Calculated properties

formula  symmetry  case  functional  remark  result
Mn2FeZnC  P4/mmm  -  r²SCAN  -  elastic stiffness C11 271 GPa; elastic stiffness C12 53.8 GPa; elastic stiffness C13 70.3 GPa; elastic stiffness C33 273 GPa; elastic stiffness C44 62.1 GPa; elastic stiffness C66 58.6 GPa
YC2 on AlGaAs2(110)  -  -  r2SCAN with HSE06 band edges  this method failed its lab check  electron Schottky barrier 0.56 eV; hole Schottky barrier 1.18 eV
tetragonal MgCdZn₂S₄(001)  I4̄2m  outermost layer a half-occupied layer of Zn, subsurface 2 S  r²SCAN  -  azimuthally averaged tensile surface stress -0.5 N/m
orthorhombic ordered Ta₀.₅Nb₀.₅N  Pmm2  1 + 1 superlattice  SCAN+rVV10  -  DOS within ~0.4 eV of EF 0.125 states/eV per atom
YRu2SiC  Cmcm  -  r²SCAN  -  nearest-neighbour bond length d(Ru–C) 1.86 Å; nearest-neighbour bond length d(Ru–Si) 2.46 Å; nearest-neighbour bond length d(Y–C) 2.66 Å
LiSrSb  P-6m2  -  PBEsol  -  effective mass of electrons 0.61 mₑ
Rb3Sr2USe6  C2/m  -  r2SCAN+rVV10  -  energy above hull (E_hull) 0.0 meV/atom; cohesive energy 4.20 eV/atom; mass density 4.83 g/cm3; formation energy with SOC -1.822 eV/atom
rhombohedral Na₃In₃SnS₈  R3̄m  -  r²SCAN  -  elastic stiffness C11 110 GPa; elastic stiffness C12 36.6 GPa; elastic stiffness C13 19.6 GPa; elastic stiffness C33 61.0 GPa; elastic stiffness C44 21.6 GPa; elastic stiffness C14 -2.3 GPa
Ag2CdSnS4  Pmn21  -  r²SCAN  -  fixed-lattice dE_CBM/dT at room temperature -0.11 meV/K; fixed-lattice zero-point renormalisation of the conduction band edge -33 meV; electron–phonon renormalisation of the conduction band minimum at room temperature with fixed lattice parameters -54 meV
zinc-blende GaSb  F-43m  -  the relaxation of a second structure type (r2SCAN+rVV10)  -  DFT energy gap change upon transition to the B1 (rock-salt) phase -0.52 eV; relative volume change on going to the rocksalt phase -18.1 %
monoclinic Sr₃CoIrO₆  C2/c  -  r2SCAN+U  -  avg. spin mag. moment per Co (own + induced) 3 Bohr magnetons; avg. spin mag. moment per Ir (own + induced) 1 Bohr magnetons
orthorhombic TiIrCu  Cmcm  -  r²SCAN  -  λ_dip (reflectance) 480 nm; reflectivity at the dip wavelength 51 %
tetragonal Fe₄Pt(110)  I4/m  4.6 Å film  PBEsol  -  γ_surf 2.94 J m-2
tetragonal Ba₂HoCu₃O₆  P4/mmm  -  r²SCAN  4f levels left out; 4f moments left out  bandgap pressure coefficient αP 53.1 meV/GPa; theoretical slope of Eg versus the natural logarithm of volume -5.11 eV; theoretical V(∂Eg^dir/∂V) -6.47 eV; logarithmic volume derivative of the magnetic moment -0.03; K 96.2 GPa
hexagonal vanadium digermanide  P6₂22  on the lattice of TiGe2  PBEsol  -  lowest Γ-point phonon frequency excluding acoustic modes (imaginary reported as negative) 102.0 cm⁻¹
monoclinic Sn₂Te₅  C2/m  -  r2SCAN+rVV10  -  modulus of rigidity (G) 11.3 GPa; Young's modulus of elasticity 28.6 GPa; negative ratio of transverse to axial strain 0.27; mass density 5.93 g/cm3; K 19.8 GPa; universal anisotropy factor AU 1.9